{"compound": "KSrMoF6", "space_group": "P-31c", "method": "r2SCAN+U", "net magnetization [Bohr magnetons per atom]": 0.33}